crystal	space group	method	result
TaRe	Cmmm	PBE+SOC	cell volume V (4 atoms) 65.61 Å³; volume per atom 16.40 Å³
In2PAs	P3m1	GGA-PBEsol	volume of the unit cell 107.1 Å³; number of formula units Z 1; volume per atom 26.77 Å³
Au$_{3}$Pd	Pmm2	PET-MAD-S 1.6 (machine-learned potential)	volume of the conventional unit cell 68.51 Å³; number of atoms in the cell 4
magnesium oxide	Pm$\bar{3}$m	AFQMC	unit cell volume 18.12 Å³; number of atoms in the cell 2
CdSnO$_{2}$	P4mm	DFT-LDA	conventional cell volume (Z = 1) 64.31 Å³
Ca4Pd3Zn	Pmm2	r2SCAN meta-GGA	unit cell volume (8 atoms) 192.6 Å³; volume per atom 24.08 Å³
NiRuCuSi	F$\bar{4}$3m	r2SCAN meta-GGA	unit-cell volume 186.4 Å³; number of formula units Z 4; volume per atom 11.65 Å³
LiCa$_{3}$YO$_{5}$	C2	r2SCAN meta-GGA	unit-cell volume (40 atoms) 529.2 Å³; volume per atom 13.23 Å³
Sc$_{4}$NiPt$_{2}$Pd	R$\bar{3}$m	r2SCAN meta-GGA	cell volume (hexagonal axes, 24 atoms) 415.5 Å³
Ba$_{4}$SrCaN$_{2}$Bi$_{2}$	Cmmm	GGA-PBEsol	cell volume 608.5 Å³; number of atoms in the cell 20
NaSi6	Cmcm	GFN1-xTB (tight binding)	cell volume V 567.1 Å³; number of formula units Z 4
CdCO3	Pnma	PET-OMat-S (machine-learned potential)	unit cell volume (Z = 4) 228.9 Å³
K$_{3}$Na$_{2}$Br$_{5}$	I4/mmm	MACE-MPA-0 (machine-learned potential)	cell volume 682.0 Å³; number of formula units Z 2; volume per atom 34.10 Å³
Cu$_{2}$HgGeS$_{2}$Te$_{2}$	C2	GGA-PBEsol	unit cell volume (16 atoms) 376.0 Å³
Ge$_{3}$Sn	P3m1	GGA-PBE	conventional cell volume 107.5 Å³; number of formula units Z 1
PtCuNi	F$\bar{4}$3m	EAM (force field)	unit cell volume (12 atoms) 164.5 Å³
Ge$_{5}$Si	P2$_{1}$	GGA-PBEsol	volume of the conventional unit cell (Z = 2) 239.5 Å³
Ca2PdPtIn12	I4/mmm	optPBE-vdW	cell volume V 856.6 Å³; number of atoms in the cell 32
UTeBr$_{3}$	P2/c	r2SCAN+rVV10	unit cell volume 706.4 Å³; number of formula units Z 4
Mg$_{2}$NiGaO$_{6}$	R3	SevenNet-l3i5 (machine-learned potential)	conventional cell volume (hexagonal axes, Z = 3) 294.4 Å³; volume per atom 9.813 Å³
Nb$_{3}$Te	Pm$\bar{3}$n	DFT-LDA	volume of the conventional unit cell (Z = 2) 142.2 Å³
Fr$_{2}$KCeF$_{6}$	Fm$\bar{3}$m	r2SCAN+U	unit cell volume 916.4 Å³; number of atoms in the cell 40; volume per atom 22.91 Å³
D019 Ti$_{3}$Ga	-	r2SCAN meta-GGA	unit cell volume 129.3 Å³; number of atoms in the cell 8
Ag$_{2}$PdSe$_{2}$	Cmc2$_{1}$	GGA-PBEsol	volume of the conventional unit cell 384.9 Å³; number of atoms in the cell 20; volume per atom 19.25 Å³